Simulation summary

the Bethe-Salpeter equation (on r2SCAN's bands, from G0W0's gap) predicts that AlH$_{2}$SI$_{3}$ (P2$_{1}$, monoclinic) (gap: G0W0) has a computed photon energy of the first bright exciton (counted from G0W0's gap) of 5.04 eV.